First-principles data

When La₇In₃ intermetallic (Immm) is calculated with r2SCAN, the C11 is 62.9 GPa, the C12 is 27.0 GPa, the C13 is 41.5 GPa, the C22 is 86.0 GPa, the C23 is 8.4 GPa and the C33 is 75.4 GPa.

We ran r2SCAN on LaNb3O9 (C2) and found that its C44 is 49.9 GPa, its C55 is 66.0 GPa, its C66 is 35.2 GPa, its C15 is -32.3 GPa, its C25 is -17.7 GPa and its C35 is 6.3 GPa.

We ran r2SCAN on KZnB₃O₆ (P-1) and found that its C11 is 82.4 GPa, its C12 is 43.9 GPa, its C13 is 44.0 GPa, its C22 is 88.5 GPa, its C23 is 46.4 GPa and its C33 is 113 GPa.

When MnRu₄Ga₃ intermetallic (I4/mmm) is calculated with r2SCAN, the C11 is 395 GPa, the C12 is 109 GPa, the C13 is 171 GPa, the C33 is 335 GPa, the C44 is 145 GPa and the C66 is 84.3 GPa.

We ran r2SCAN on Sr₂B₅O₉(OH)·H₂O (P1) and found that its C44 is 39.2 GPa, its C55 is 28.9 GPa, its C66 is 65.8 GPa, its C14 is 6.5 GPa, its C15 is -0.9 GPa and its C16 is -1.9 GPa.

When MoNiPt (Imm2) is calculated with r2SCAN, the C44 is 164 GPa, the C55 is 74.0 GPa and the C66 is 162 GPa.

We ran r2SCAN on Ru₂Sb₃As (Pm) and found that its C11 is 259 GPa, its C12 is 84.2 GPa, its C13 is 90.0 GPa, its C22 is 218 GPa, its C23 is 36.8 GPa and its C33 is 309 GPa.

When CsLiCrO4 (P21/c) is calculated with r2SCAN, the C44 is 16.0 GPa, the C55 is 12.2 GPa, the C66 is 7.3 GPa, the C15 is -4.5 GPa, the C25 is 0.5 GPa and the C35 is -0.3 GPa.

We ran r2SCAN on Ag₄ZnGa₇ intermetallic (P-3m1) and found that its C11 is 90.9 GPa, its C12 is 73.3 GPa, its C13 is 59.7 GPa, its C33 is 169 GPa, its C44 is 31.7 GPa and its C14 is -7.4 GPa.

When Li₂SO₄·H₂O (P2₁) is calculated with r2SCAN, the C46 is -0.7 GPa.

We ran r2SCAN on BaMgIn₂Al intermetallic (I-4m2) and found that its C11 is 76.4 GPa, its C12 is 24.1 GPa, its C13 is 27.2 GPa, its C33 is 76.5 GPa, its C44 is 36.8 GPa and its C66 is 29.5 GPa.

We ran r2SCAN on Cs₂Sb₂OF₁₀ (P2/c) (remark: elastically unstable) and found that its C11 is 32.6 GPa, its C12 is 8.2 GPa, its C13 is 11.0 GPa, its C22 is 21.8 GPa, its C23 is 13.0 GPa and its C33 is 28.6 GPa.

We ran r2SCAN on ZnTa₂O₆ (zinc tantalum oxide) (C2/m) and found that its C46 is -10.4 GPa.

We ran r2SCAN+U on FePO₄·H₂O (C2/c) and found that its C46 is 3.0 GPa.

We ran r2SCAN on HoCo₃B₂ (holmium cobalt boride) (P6/mmm) and found that its C11 is 410 GPa, its C12 is 101 GPa, its C13 is 136 GPa, its C33 is 346 GPa and its C44 is 148 GPa.

We ran r2SCAN on CuZn2WO6 (P1) and found that its C11 is 285 GPa, its C12 is 126 GPa, its C13 is 118 GPa, its C22 is 272 GPa, its C23 is 70.5 GPa and its C33 is 88.8 GPa.

We ran r2SCAN on Pd₅AlGe (palladium aluminum germanide) (P4/mmm) and found that its C11 is 231 GPa, its C12 is 137 GPa, its C13 is 144 GPa, its C33 is 227 GPa, its C44 is 80.4 GPa and its C66 is 81.9 GPa.

When TiIr₃Zn₂ intermetallic (Cmmm) is calculated with r2SCAN, the C11 is 411 GPa, the C12 is 128 GPa, the C13 is 187 GPa, the C22 is 411 GPa, the C23 is 186 GPa and the C33 is 349 GPa.

When Sr3Mg7Sn4 (C2/m) is calculated with r2SCAN, the C11 is 87.8 GPa, the C12 is 19.0 GPa, the C13 is 11.8 GPa, the C22 is 85.6 GPa, the C23 is 31.0 GPa and the C33 is 67.1 GPa.

When CsTmCoS3 (Cmcm) is calculated with r2SCAN+rVV10, the C44 is 13.0 GPa, the C55 is 28.1 GPa and the C66 is 19.6 GPa.

We ran r2SCAN on Ba₂SrCaAu intermetallic (P4/mmm) and found that its C11 is 32.9 GPa, its C12 is 8.7 GPa, its C13 is 12.2 GPa, its C33 is 31.4 GPa, its C44 is 10.1 GPa and its C66 is 6.0 GPa.

We ran r2SCAN on YSc₃P₄ (yttrium scandium phosphide) (Cmmm) and found that its C44 is 55.0 GPa, its C55 is 91.1 GPa and its C66 is 55.2 GPa.

We ran r2SCAN+U on beta-Sr₂VO₄ and found that its C11 is 135 GPa, its C12 is 28.3 GPa, its C13 is 51.6 GPa, its C22 is 121 GPa, its C23 is 64.5 GPa and its C33 is 168 GPa.

We ran r2SCAN on inverse perovskite Ti₃InN and found that its C11 is 251 GPa, its C12 is 106 GPa and its C44 is 66.0 GPa.

We ran r2SCAN on Sc₆AuAl₅ intermetallic (Cmmm) and found that its C44 is 81.5 GPa, its C55 is 85.0 GPa and its C66 is 17.4 GPa.

We ran r2SCAN+rVV10 on Cs2AuPS4 (Pbcm) and found that its C44 is 8.0 GPa, its C55 is 2.7 GPa and its C66 is 2.2 GPa.

When Fe₂CoIr₉ intermetallic (P4/mmm) is calculated with r2SCAN, the C11 is 472 GPa, the C12 is 221 GPa, the C13 is 229 GPa, the C33 is 489 GPa, the C44 is 221 GPa and the C66 is 213 GPa.

We ran r2SCAN on Mg₅Ag₄Zn₂ intermetallic (P-1) and found that its C11 is 130 GPa, its C12 is 19.5 GPa, its C13 is 55.8 GPa, its C22 is 138 GPa, its C23 is 45.0 GPa and its C33 is 95.5 GPa.

We ran r2SCAN on LaAu₆Al₄ intermetallic (P-6m2) and found that its C11 is 177 GPa, its C12 is 107 GPa, its C13 is 86.1 GPa, its C33 is 178 GPa and its C44 is 39.6 GPa.

We ran r2SCAN+rVV10 on Ti2Te3 (R-3) and found that its C15 is 6.8 GPa.

When Y₄AuSe₂S (P2/m) is calculated with r2SCAN, the C46 is 18.5 GPa.

When ilmenite-type TiSnO₃ is calculated with r2SCAN+rVV10, the C11 is 187 GPa, the C12 is 59.9 GPa, the C13 is 10.9 GPa, the C33 is 26.6 GPa, the C44 is 13.7 GPa and the C14 is 1.9 GPa.